First-principles data

## ZnSeO4 in I41/a, -0.75% uniaxial strain along [100]
HSE06+D3(BJ) results
theoretical band gap: 4.18 eV